formula  symmetry  functional  CIELAB lightness  colour parameter a*  CIELAB b* (+ yellow, − blue)  CIE 1976 a,b chroma
Ir₅Ru₃  #119  r2SCAN meta-GGA  89  1  0.00  1
ordered Hf₀.₆Zr₀.₄  #63  r2SCAN meta-GGA  82  -3  1  3
Ba2YZrO6  Fm-3m  r2SCAN meta-GGA  33  1  -5  5
LiHfAl6  P4/mmm  r2SCAN meta-GGA  84  -2  -4  5
Cu₅LaMg₇  #44  r2SCAN meta-GGA  86  -2  6  6
Nb₂Se  #129  r2SCAN+rVV10  76  1  5  5
Cu₂SrY  #123  r2SCAN meta-GGA  69  0.00  3  3
In₃Sr  #63  r2SCAN meta-GGA  85  0.00  -2  2